DFT results

Calculations on VNi4Ge [C2/m] with r2SCAN yield a ρλ along the worst axis of 23.7 ×10⁻¹⁶ Ω m². With r2SCAN, we obtain for orthorhombic tellurium dioxide [Ima2] a stiffness matrix element C11 of 176 GPa, a stiffness matrix element C12 of 2.4 GPa, a stiffness matrix element C13 of 15.4 GPa, a stiffness matrix element C22 of 85.3 GPa, a stiffness matrix element C23 of 6.4 GPa and a stiffness matrix element C33 of 42.2 GPa. Calculations on orthorhombic (NH₄)₂FeCl₅·H₂O [Pnma] with r2SCAN+U+rVV10 yield a net magnetic moment μ of 0.0 μB/atom. With r2SCAN, we obtain for tetragonal Mg₂CoRh₉ [P4/mmm] a ρλ along the worst axis of 19.1 ×10⁻¹⁶ Ω m². Calculations on tetragonal TiPt₆Pd [P4/mmm] with EAM (force field) (remark: without LO-TO splitting) yield a highest phonon wavenumber at q = 0 (without LO–TO splitting) of 249 cm-1. With r2SCAN+rVV10, we obtain for triclinic C₃₉H₃₁NO₄S [P1] a m*_DOS (electrons) of 5.9 m₀, an effective conduction band density of states (300 K) of 3.6e+20 cm⁻³, an energy separation between the two lowest conduction bands of 0.19 eV, a density-of-states mass md* for holes of 13 m₀, a valence-band effective DOS at 300 K of 1.2e+21 cm⁻³ and an energy spacing of the two uppermost valence bands of 0.70 eV. With r2SCAN+rVV10, we obtain for CoGaSe3 [P-3m1] a density ρ of 5.94 g/cc, an atomisation energy per atom of 3.69 eV atom⁻¹ and an electronic DOS g(EF) of 0.226 per eV per atom. Calculations on rhombohedral ZnBeS₂ [R3m] with r2SCAN yield a density ρ of 3.39 g/cc, a formation energy with respect to competing phases of 51 meV/atom and an atomisation energy per atom of 3.85 eV atom⁻¹. Calculations on the (001) face of monoclinic Ba₃Ag₄Au₂ [C2/m] (terminated by Ag over Ba) with r2SCAN yield an outward shift δz of outer Ag atoms with respect to mid-slab of -0.19 Å. Calculations on a 2D sheet of tin disulfide with LDA yield a computed Eg (direct) of 1.759 eV. With r2SCAN, we obtain for the (001) face of monoclinic La₃NiPd [C2/m] (terminated by Pd over La) an electron work function of 3.2 eV. With r2SCAN+rVV10, we obtain for Pm-3n Nb3Te(110) on F-43m InAs(110) (remark: this method failed a lab check: work of separation) an ideal work of separation (W_sep) of 3.07 J m-2. Calculations on triclinic C₁₂H₁₂Cl₄N₂Pd [P-1] with r2SCAN+rVV10 yield an energy above the convex hull of 179 meV/atom, an atomisation energy per atom of 4.72 eV atom⁻¹ and a density ρ of 2.06 g/cc. With r2SCAN+rVV10, we obtain for non-crystalline As₄₀Te₃₃Se₂₇ (remark: a learned potential made the glass) a harmonic vibrational heat capacity per unit mass at 500 K of 0.263 J/g·K and a harmonic vibrational heat capacity per unit mass at 600 K of 0.264 J/g·K. With r2SCAN with independent particles and r2SCANh's gap, we obtain for monoclinic Ag₂HgSiSeS₃ [Cm] (gap: own, wavelength: 589, thickness: 500) a spread in the absorption edge across light polarizations of 0.39 eV, an α at λ = 589 nm of 4.11 per μm, a photovoltaic efficiency limit for an absorber thickness of 500 nm of 23.7 % and an IPA optical dielectric constant of 6.74. Calculations on monoclinic Rb₅AtCl₄ [C2/m] with r2SCAN+rVV10 yield an electric field gradient (EFG) Vzz at astatine nuclei of 9.70 ×10²¹ V/m² and an astatine electric field gradient (EFG) asymmetry parameter of 0.70.